Computed values

Q: What does DFT (PBEsol) give for Al$_{4}$PAs$_{3}$ (Pm)?
A: The unit cell volume is 178.2 Å³ and the number of atoms in the cell is 8.

Task: estimate the DFT (PBEsol) result for magnesium zinc sulfide (MgZnS$_{2}$) (P3m1).
Answer: conventional cell volume 83.46 Å³, number of formula units Z 1 and volume per atom 20.86 Å³

Q: What does SevenNet-0 (machine-learned potential) give for yttrium rhodium germanide (YRh$_{6}$Ge$_{4}$) (P$\bar{6}$m2)?
A: The unit-cell volume is 174.2 Å³ and the number of atoms in the cell is 11.

Task: estimate the DFT (PBEsol) result for Na$_{2}$BeGeP$_{2}$ (P3m1).
Answer: conventional cell volume 116.1 Å³, number of atoms in the cell 6 and volume per atom 19.34 Å³

Task: estimate the DFT (r2SCAN) result for A-type yttrium oxide (P$\bar{3}$m1).
Answer: unit cell volume (5 atoms) 67.65 Å³

Q: What does DFT (LDA) give for CaMgC3 (Pmn21) (remark: doubtful: the cell isn't fully relaxed)?
A: The cell volume (Z = 2) is 140.9 Å³ and the volume per atom is 14.09 Å³.

Task: estimate the DFT (LDA) result for AlGa2Nb3N8 (Pm).
Answer: unit cell volume (14 atoms) 194.9 Å³

Q: What does DFT (r2SCAN) give for ZrCrAl (Amm2)?
A: The unit cell volume is 421.2 Å³ and the number of atoms in the cell is 24.

Q: What does SevenNet-l3i5 (machine-learned potential) give for TiFeSb4 (I422)?
A: The unit cell volume (12 atoms) is 243.3 Å³ and the volume per atom is 20.28 Å³.

Q: What does optB88-vdW give for intermetallic Ta$_{6}$PtAg (Pm$\bar{3}$)?
A: The unit cell volume is 141.4 Å³ and the number of atoms in the cell is 8.

Task: estimate the DFT (LDA) result for ZnCd$_{2}$F$_{2}$Br$_{4}$ (I4/mmm).
Answer: cell volume V (Z = 2) 514.1 Å³

Task: estimate the HISS result for RhPt8 (I4/mmm).
Answer: volume of the conventional unit cell (18 atoms) 266.8 Å³ and volume per atom 14.82 Å³